{"formula": "intermetallic Ca2Rh3Pt", "sg": "R-3m", "case": "substitutional Sr on the Ca site (Sr_Ca), 1-in-8 replacement", "xc": "HSE12s", "D(E) averaged from about 0.4 eV below to about 0.4 eV above E_F [states/eV per atom]": 0.491}